tetragonal MgFe2Pd9 (I4/mmm, No. 139) (I4/mmm chemical order, 67% hetero-pairs) was studied in DFT (PBEsol), where its density of states within about 0.4 eV of the Fermi level equals 0.901 states/eV per atom, its spin polarisation near the Fermi level equals -24.59 %, its largest spin moment on one atom equals 3.296 μB and its energy relative to the P4/mmm order equals 4.158 meV/atom.